{"compound": "cubic RuMgBa2O6", "space_group": "Fm-3m", "system": "Sn_Mg, substitution level 1/4", "method": "HSE06", "remark": "not the ground state", "total magnetic moment per cell [μ_B]": 10, "largest atomic spin magnetic moment [μ_B]": 1.748}
{"compound": "orthorhombic GaY3Te6", "space_group": "Cmc21", "method": "r2SCAN+rVV10", "C44 [GPa]": 15.2, "C55 [GPa]": 19.9, "C66 [GPa]": 19.3}
{"compound": "monoclinic Co3GdBa4O12", "space_group": "Cm", "method": "r2SCAN+U", "formation energy from the elements [eV atom⁻¹]": -2.2}
{"compound": "orthorhombic SiSe (silicon monoselenide)", "space_group": "Cmc21", "method": "r2SCAN", "calculated E_gap [eV]": 0.6}